r2SCAN+U run on orthorhombic BiCu2O4 (space group Imma, #74) finished: atomic volume = 12.5 Å³ per atom
r2SCAN meta-GGA run on TlCuIF2 (space group P21/m) finished: atomic volume = 21.8 Å³ per atom